{"compound": "MgYLa", "space_group": "I4mm", "method": "DFT-r2SCAN", "(ρλ)_max (worst transport axis) [×10⁻¹⁶ Ω m²]": 35.2, "current spin polarization [%]": 1}
{"compound": "Cu2IrO6", "space_group": "Pnnm", "method": "DFT-r2SCAN", "position of the reflectivity dip [nm]": 720, "reflectivity at the dip [%]": 51}
{"compound": "thallous arsenate", "space_group": "P63", "system": "at 300 K", "method": "DFT-r2SCAN", "grain-interior phonon thermal conductivity parallel to a at 100 nm grain size [W/(m·K)]": 0.42, "b-axis κ_ph within one 100 nm crystallite [W/(m·K)]": 0.42, "lattice thermal conductivity κ_L of an individual 100 nm crystallite along the c axis [W/(m·K)]": 0.88}
{"compound": "FePt6In", "space_group": "P4/mmm", "method": "DFT-r2SCAN", "plasma frequency ω_p [eV]": 3.73, "v_F,rms [×10⁵ m/s]": 3.44, "interconnect figure of merit ρλ [×10⁻¹⁶ Ω m²]": 13.4, "ħω_p,min [eV]": 3.41, "plasma frequency along the direction where it is highest [eV]": 3.88, "best-axis ρλ [×10⁻¹⁶ Ω m²]": 12.3}